We ran LDA on the (100) facet of ZrTiAs<sub>2</sub>Te<sub>2</sub> [Imm2] (film thickness 7.2 Å) (remark: doubtful: it includes the strain energy of another functional's geometry) and found that its γ<sub>surf</sub> is 1.32 J/m2.
We ran r2SCAN on the (01-12) facet of intermetallic Nb<sub>15</sub>Al<sub>3</sub>Sn<sub>2</sub> [R32] and found that its γ<sub>surf</sub> is 2.04 J/m2.
When the (100) facet of K<sub>2</sub>PbSnIBrCl<sub>4</sub> [P-1] is calculated with r2SCAN+rVV10, the γ<sub>surf</sub> is 0.22 J/m2.
When the (001) facet of double perovskite Ca<sub>2</sub>MgWO<sub>6</sub> is calculated with r2SCAN, the γ<sub>surf</sub> is 1.37 J/m2.
We ran r2SCAN+rVV10 on the (10-10) surface of BaCaAg2Sb2 [P-3m1] (ending in half a plane of BaCa over AgSb) and found that its γ<sub>surf</sub> is 0.98 J/m2.
We ran r2SCAN on the (121) facet of intermetallic ScAg<sub>4</sub> [I4/m] (outermost layer ScAg<sub>4</sub>, subsurface ScAg<sub>4</sub>) and found that its γ<sub>surf</sub> is 1.21 J/m2.
We ran r2SCAN+rVV10 on the (100) surface of AgC2N3 [P21/m] (remark: perhaps lowered by a distortion) and found that its γ<sub>surf</sub> is 0.19 J/m2.
When the (010) facet of Ga<sub>4</sub>N<sub>2</sub>PAs [Cm] (film thickness 3.5 Å) is calculated with PBEsol, the γ<sub>surf</sub> is 0.26 J/m2.
We ran PBEsol on the (010) facet of Zr<sub>2</sub>Ru<sub>3</sub>PdSi<sub>3</sub> (zirconium ruthenium palladium silicide) [Amm2] (film thickness 16.3 Å) and found that its γ<sub>surf</sub> is 2.50 J/m2.
We ran r2SCAN on the (100) facet of InGeSbO<sub>6</sub> [P4<sub>2</sub>nm] (outermost layer 2 O, subsurface O) and found that its γ<sub>surf</sub> is 1.14 J/m2.
When the (210) facet of intermetallic TiFe<sub>5</sub> [F-43m] is calculated with r2SCAN, the γ<sub>surf</sub> is 2.54 J/m2.
When the (101) surface of La2IrTa3O12 [P21] is calculated with r2SCAN, the γ<sub>surf</sub> is 1.30 J/m2.
When the (0001) facet of RbAc<sub>6</sub>P<sub>5</sub>Te<sub>2</sub> [P6<sub>3</sub>/mmc] is calculated with r2SCAN (remark: may be polar), the γ<sub>surf</sub> is 0.87 J/m2.
We ran r2SCAN+rVV10 on the (133) facet of intermetallic Nb<sub>8</sub>Ru [Fmmm] and found that its γ<sub>surf</sub> is 2.65 J/m2.
We ran r2SCAN on the (11-1) surface of K3BP2 [C2/c] and found that its γ<sub>surf</sub> is 0.25 J/m2.
When the (102) facet of Ag<sub>2</sub>ZnSiTe<sub>4</sub> [I-42m] is calculated with r2SCAN, the γ<sub>surf</sub> is 0.28 J/m2.
We ran r2SCAN on the (0001) facet of ScInS<sub>2</sub> (scandium indium sulfide) [R-3m] (outermost layer a half layer of In, subsurface S) and found that its γ<sub>surf</sub> is 0.05 J/m2.
We ran r2SCAN on the (20-1) facet of Zn<sub>3</sub>Mn<sub>3</sub>O<sub>8</sub> (zinc manganese oxide) [C2/m] (outermost layer a half layer of Zn, subsurface Zn and O) and found that its γ<sub>surf</sub> is 1.26 J/m2.
When the (001) facet of D022 NbAl<sub>3</sub> [I4/mmm] is calculated with r2SCAN+rVV10, the γ<sub>surf</sub> is 2.46 J/m2.
When the (10-11) facet of Mg<sub>2</sub>BeN<sub>2</sub> (magnesium beryllium nitride) [R-3m] is calculated with r2SCAN, the γ<sub>surf</sub> is 1.03 J/m2.
We ran r2SCAN on the (0001) facet of intermetallic Zr<sub>5</sub>Ir<sub>3</sub> [P6<sub>3</sub>/mcm] and found that its γ<sub>surf</sub> is 1.70 J/m2.
We ran r2SCAN+rVV10 on the (11-1) facet of NaGeNbO<sub>5</sub> [Cc] and found that its γ<sub>surf</sub> is 1.25 J/m2.
We ran r2SCAN on the (100) facet of Sr<sub>2</sub>GaGeP [P2<sub>1</sub>/m] and found that its γ<sub>surf</sub> is 0.39 J/m2.
We ran r2SCAN on the (11-20) surface of Ta3Fe4AlSb2 [P3m1] (no spin) and found that its γ<sub>surf</sub> is 2.40 J/m2.
When the (10-10) surface of Ti3Co2Cu [P-3m1] (10.9 Å film) is calculated with r2SCAN (remark: doubtful), the γ<sub>surf</sub> is 2.45 J/m2.
We ran r2SCAN on the (310) facet of Rh<sub>4</sub>Hf<sub>3</sub>Te<sub>4</sub> (rhodium hafnium telluride) [P-43m] and found that its γ<sub>surf</sub> is 1.33 J/m2.
When the (110) surface of HgPb2Br4 [C2/m] (8.4 Å film) is calculated with HSEsol (remark: doubtful: it includes the strain energy of another functional's geometry), the γ<sub>surf</sub> is 0.14 J/m2.
We ran r2SCAN+rVV10 on the (111) surface of MnIr3 [Pm-3m] (6.5 Å film) (remark: doubtful: it includes the strain energy of another functional's geometry) and found that its γ<sub>surf</sub> is 2.69 J/m2.
We ran MS1 on the (101) surface of PtAl4Ge [P4/mmm] (10.3 Å film) (remark: doubtful: it includes the strain energy of another functional's geometry) and found that its γ<sub>surf</sub> is 0.97 J/m2.
When the (1-10) facet of RuIn<sub>32</sub>As<sub>7</sub>P<sub>24</sub> [P1] is calculated with r2SCAN+rVV10, the γ<sub>surf</sub> is 0.75 J/m2.
When the (023) facet of Y<sub>4</sub>In<sub>2</sub>Se<sub>7</sub> (yttrium indium selenide) [C2/m] is calculated with r2SCAN+rVV10 (remark: perhaps lowered by a distortion), the γ<sub>surf</sub> is 0.73 J/m2.
We ran r2SCAN on the (110) facet of Cs<sub>2</sub>Mg<sub>2</sub>W<sub>3</sub>O<sub>12</sub> (cesium magnesium tungsten oxide) [P2<sub>1</sub>3] (remark: perhaps lowered by a distortion) and found that its γ<sub>surf</sub> is 0.48 J/m2.